DFT-LDA run on fcc Co (remark: doubtful) finished: volume of the conventional unit cell (4 atoms) = 38.34 Å³, volume per atom = 9.585 Å³
r2SCAN+rVV10 run on CaKBr3 [R-3, rhombohedral] finished: volume of the conventional unit cell (hexagonal axes) = 1055 Å³, number of atoms in the cell = 30
DFT (PBEsol) run on Sb2O2Se [Immm, orthorhombic] finished: volume of the conventional unit cell = 205.4 Å³, number of atoms in the cell = 10
MACE-MPA-0 (machine-learned potential) run on CuLa3N3 [P4/mmm, tetragonal] finished: volume of the conventional unit cell = 125.4 Å³, number of formula units Z = 1
r2SCAN+U run on NbTiSr2O6 [C2/m, monoclinic] finished: volume of the conventional unit cell (Z = 2) = 250.6 Å³
MACE-MPA-0 (machine-learned potential) run on Na2GeClBr3 [Immm] finished: volume of the conventional unit cell = 442.3 Å³, number of formula units Z = 2, volume per atom = 31.59 Å³
DFT (PBEsol) run on B2 ZrRu [Pm-3m, cubic] finished: volume of the conventional unit cell (2 atoms) = 33.77 Å³
DFT (PBEsol) run on CdHgZn2S4 [Fmm2] finished: volume of the conventional unit cell (32 atoms) = 704.1 Å³, volume per atom = 22.00 Å³
MACE-MPA-0 (machine-learned potential) run on BiP [R3m, rhombohedral] finished: volume of the conventional unit cell (hexagonal axes) = 158.4 Å³, number of formula units Z = 3
DFT (PBEsol) run on TiLa4CAs4 [P-6m2, hexagonal] finished: volume of the conventional unit cell (10 atoms) = 312.1 Å³
GAM run on RhCs3F6 [R-3, rhombohedral] finished: volume of the conventional unit cell (hexagonal axes) = 672.2 Å³, number of formula units Z = 3
MS-B86bl run on AuAg2Y2Ca [I4mm, tetragonal] finished: volume of the conventional unit cell = 582.3 Å³, number of formula units Z = 4
TM run on Ca4Mg [I4/m] finished: volume of the conventional unit cell = 371.2 Å³, number of atoms in the cell = 10
MACE-MPA-0 (machine-learned potential) run on Zn3Ni2Hf2 [C2/m, monoclinic] finished: volume of the conventional unit cell = 213.4 Å³, number of formula units Z = 2
SevenNet-0 (machine-learned potential) run on TiCaO2Te [P3m1, trigonal] finished: volume of the conventional unit cell = 84.65 Å³, number of formula units Z = 1
r2SCAN meta-GGA run on SrV4O8 [C2/m] finished: volume of the conventional unit cell (Z = 2) = 347.1 Å³
DFT (PBEsol) run on Pd5ScAs [P4/mmm, tetragonal] finished: volume of the conventional unit cell = 109.6 Å³, number of formula units Z = 1, volume per atom = 15.65 Å³
PBE+U run on MgCuFeF6 [P321] finished: volume of the conventional unit cell (Z = 3) = 325.1 Å³
LAK run on pyrite-type ZnS2 finished: volume of the conventional unit cell (12 atoms) = 219.4 Å³
PET-OMat-S (machine-learned potential) run on ordered Na0.5Li0.5AuGe [Imm2, orthorhombic] finished: volume of the conventional unit cell (12 atoms) = 235.6 Å³
HSE06 hybrid DFT run on InScSe2 [R-3m, rhombohedral] finished: volume of the conventional unit cell (hexagonal axes) = 307.6 Å³, number of atoms in the cell = 12, volume per atom = 25.63 Å³
DFT-LDA run on Ga4Fe5Mn [P4/mmm, tetragonal] finished: volume of the conventional unit cell = 110.1 Å³, number of formula units Z = 1
N12 run on In4Ca2SrO9 [R32, rhombohedral] finished: volume of the conventional unit cell (hexagonal axes) = 664.7 Å³, number of atoms in the cell = 48
r2SCAN meta-GGA run on ordered InP0.4Sb0.6 [Immm, orthorhombic] finished: volume of the conventional unit cell = 504.4 Å³, number of atoms in the cell = 20
r2SCAN+rVV10 run on C16H13NO3S2 [P2_1, monoclinic] finished: volume of the conventional unit cell = 692.3 Å³, number of formula units Z = 2, volume per atom = 9.890 Å³
SCAN run on BaLa2SnO6 [R-3] finished: volume of the conventional unit cell (hexagonal axes) = 502.9 Å³, number of atoms in the cell = 30, volume per atom = 16.76 Å³
HSEsol run on SnK2Te4 [P2_1/c, monoclinic] finished: volume of the conventional unit cell (28 atoms) = 1096 Å³, volume per atom = 39.14 Å³
SevenNet-l3i5 (machine-learned potential) run on AlAsS3Se [P1, triclinic] finished: volume of the conventional unit cell = 156.6 Å³, number of formula units Z = 1
r2SCAN+D3(BJ)+SOC run on Bi3SbS2Se4 [Pm, monoclinic] finished: volume of the conventional unit cell (Z = 1) = 275.6 Å³
rVV10 run on Sn3TiTe4S4 [P2/m, monoclinic] finished: volume of the conventional unit cell = 331.8 Å³, number of atoms in the cell = 12
rev-vdW-DF2 run on B4PAsSb2 [Pmm2, orthorhombic] finished: volume of the conventional unit cell (8 atoms) = 123.1 Å³
DFT (PBEsol) run on cubic AlLaO3 [Pm-3m, cubic] finished: volume of the conventional unit cell = 53.65 Å³, number of atoms in the cell = 5, volume per atom = 10.73 Å³